First-principles data

formula & symmetry & system & method & remark & result \\
\hline
FeOCl-type titanium nitride bromide & - & Vac_Br & r²SCAN+rVV10 with HSE06 band edges & further charges may be stable & (+1/0) level's depth below the conduction band minimum 0.01 eV \\
indium phosphide & - & Cu_i & DD-RSH-CAM & - & (+1/0) level's depth below the conduction band minimum 0.00 eV \\
Ba3(BO3)P & P6_3/mmc, no. 194 & S_P & r²SCAN with HSE06 band edges & further charges may be stable & (+1/0) level's depth below the conduction band minimum 0.06 eV \\
barium magnesium fluoride & Cmc2_1, no. 36 & Fe_Mg & r²SCAN with HSE06 band edges & - & (+3/+2) level's depth below the conduction band minimum 8.84 eV; (+2/+1) level's depth below the conduction band minimum 8.15 eV; (+1/0) level relative to the valence band maximum 4.94 eV; (+1/0) level's depth below the conduction band minimum 4.37 eV \\
Rb2Li14Pb3O14 & Immm, no. 71 & Cr_Li, 8l site at (0, 0.35, 0.27) & r²SCAN with HSE06 band edges & further charges may be stable & (+4/+3) level's depth below the conduction band minimum 3.05 eV; (+3/+2) level relative to the valence band maximum 2.05 eV; (+3/+2) level's depth below the conduction band minimum 1.37 eV; (+2/+1) level relative to the valence band maximum 2.65 eV; (+2/+1) level's depth below the conduction band minimum 0.78 eV \\
4H-silicon carbide & - & Na_i & HSE & - & (+1/0) level's depth below the conduction band minimum 0.05 eV \\
La5O2NS4 & C2/m & F on O's site, site 4i at 0.5 0 0.09 & r²SCAN with HSE06 band edges & further charges may be stable & (+1/0) level's depth below the conduction band minimum 0.04 eV \\
tetragonal zircon bismuth vanadate & - & vanadium-on-Bi antisite & DD-RSH-CAM & further charges may be stable & (+2/+1) level's depth below the conduction band minimum 4.17 eV; (+1/0) level relative to the valence band maximum 1.39 eV; (+1/0) level's depth below the conduction band minimum 3.28 eV; (0/-2) level relative to the valence band maximum 3.48 eV; (0/-2) level's depth below the conduction band minimum 1.20 eV \\
indium gallium zinc oxide & R3m, no. 160 & Li_i & r²SCAN with HSE06 band edges & - & (+1/0) level's depth below the conduction band minimum 0.03 eV \\
MgHg2S3 & Cmc2_1, no. 36 & Vac_Hg & HSE & further charges may be stable & (+4/+2) level's depth below the conduction band minimum 1.54 eV; (+2/-2) level relative to the valence band maximum 0.92 eV; (+2/-2) level's depth below the conduction band minimum 0.83 eV \\
rutile titanium dioxide & P4_2/mnm, no. 136 & Ir_Ti & r²SCAN with HSE06 band edges & further charges may be stable & (+3/+2) level's depth below the conduction band minimum 2.82 eV; (+2/+1) level relative to the valence band maximum 1.03 eV; (+2/+1) level's depth below the conduction band minimum 2.36 eV \\
scheelite-type KTcO4 & I41/a & N on O's site & r²SCAN with HSE06 band edges & - & (+3/+2) level's depth below the conduction band minimum 4.67 eV; (+2/+1) level relative to the valence band maximum 1.53 eV; (+2/+1) level's depth below the conduction band minimum 3.24 eV; (0/-1) level relative to the valence band maximum 3.40 eV; (0/-1) level's depth below the conduction band minimum 1.37 eV \\
ilmenite-type zinc metastannate & - & O_i & r²SCAN with HSE06 band edges & - & (+2/+1) level's depth below the conduction band minimum 2.77 eV; (+1/0) level relative to the valence band maximum 1.23 eV; (+1/0) level's depth below the conduction band minimum 2.13 eV; (0/-2) level relative to the valence band maximum 2.91 eV; (0/-2) level's depth below the conduction band minimum 0.45 eV \\
tungsten trioxide & P-42_1m, no. 113 & H_i & r²SCAN with HSE06 band edges & The perfect crystal gains by a distortion that a defect or a carrier set off in another calculation, so it is probably unstable at 0 K, and these numbers are for the undistorted form & (+1/0) level's depth below the conduction band minimum 0.01 eV \\